Simulation summary

r2SCAN+rVV10 gives C11H15CuN3O5 in P-1 a C 2p PDOS per atom integrated over occupied states of 2.6, a band center ε_2p − E_VBM of occupied C states of -5.40 eV, an O 2p PDOS per atom integrated over occupied states of 4.8 and a band center ε_2p − E_VBM of occupied O states of -4.23 eV.